Calculated properties

At the PBE+D3(BJ) level, In2SbAs (P-4m2) shows a volume of the conventional unit cell (4 atoms) of 128.3 Å³ and a volume per atom of 32.07 Å³. According to PET-OMat-S (machine-learned potential), ZnHgCdTe3 (Pmm2) has a cell volume V of 409.3 Å³, a number of atoms in the cell of 12 and a volume per atom of 34.11 Å³.